Computed values

Formula	Space group	Case	Theory	Remark	Result
GaRh3Y2Si4	P-4m2	-	r2SCAN meta-GGA	-	B0 149 GPa
Hf2Co2Ga	P4/mbm	-	r2SCAN meta-GGA	-	site-averaged Co spin moment (incl. induced contributions) 0.95 μB
Be2TeS	I-42d	-	r2SCAN meta-GGA	-	stiffness coefficient c11 128 GPa; stiffness coefficient c12 47.8 GPa; stiffness coefficient c13 49.5 GPa; stiffness coefficient c33 128 GPa; stiffness coefficient c44 68.0 GPa; stiffness coefficient c66 66.4 GPa
RuMoHf2	P4/mmm	-	r2SCAN meta-GGA	-	N(EF) including spin-orbit coupling 0.92 per eV per atom
FeZr2Sc	Imm2	-	r2SCAN meta-GGA	-	net magnetic moment μ 0.00 μ_B/atom
Cr2Ag2GeS6	C2/m	-	r2SCAN meta-GGA	-	site-averaged Cr spin moment (incl. induced contributions) 2.92 μB
Te2BiAsCl2	Cm	-	DD-PBE0+SOC	doubtful: the k-points may have missed a band edge, or a crossing of bands	theoretical band gap 0.95 eV
VGaNa4O4	R-3m	wavelength: 633, thickness: 10	r²SCAN+U, from the optical spectrum	-	plasma frequency of the conduction electrons 3.36 eV
Al2MgHf	P4/mmm	-	PET-OMat-S (machine-learned potential)	-	lowest q = 0 optical phonon frequency ν_opt (minus sign if imaginary) 186.5 cm^-1
Ga2Ag2MgCa	P-3m1	-	r2SCAN meta-GGA	-	optical reflectivity R at 450 nm 57 %; optical reflectivity R at 550 nm 50 %; optical reflectivity R at 633 nm 65 %; optical reflectivity R at 650 nm 68 %
C18H10N4O4Zn	P-1	(01-1) surface, top layer a half layer of C, then H, from the bulk band edges	HSE06 hybrid DFT	-	surface electron affinity (EA) 3.06 eV
P3121 GaPO4(10-12) on I4/mmm Ca4Bi2O(001)	-	-	r²SCAN+rVV10	-	work of separation (WoS) 1.49 J/m^2; minimum distance across the interface d_min 2.09 Å; interface dipole potential step ΔV 2.68 eV
USc3Li4Se8	R-3m	-	r2SCAN meta-GGA	-	mean Bader atomic volume of lithium 4.0 Å^3; mean Bader atomic volume of scandium 11.0 Å^3; mean Bader atomic volume of uranium 20.9 Å^3; mean Bader atomic volume of selenium 34.5 Å^3
GaIr2	C2/m	-	r2SCAN meta-GGA	-	interband imaginary permittivity ε″ at 0.5 eV 77; interband imaginary permittivity ε″ at 0.75 eV 43; interband imaginary permittivity ε″ at 1 eV 36; interband imaginary permittivity ε″ at 1.25 eV 36; interband imaginary permittivity ε″ at 1.5 eV 32; interband imaginary permittivity ε″ at 2 eV 29
Sn2PbBeTe4	P2/m	-	DFT (PBEsol)	without LO-TO splitting	top zone-centre optical mode 176 cm^-1
ThB4O8	C2/c	-	r2SCAN meta-GGA	-	Th a-axis RMS displacement at 298 K 0.058 Å; square root of the b-axis mean-square displacement of Th at 298 K 0.064 Å; r.m.s. amplitude of thermal vibration of Th along the c-axis at T = 298 K 0.056 Å; B a-axis RMS displacement at 298 K 0.060 Å; square root of the b-axis mean-square displacement of B at 298 K 0.057 Å; r.m.s. amplitude of thermal vibration of B along the c-axis at T = 298 K 0.061 Å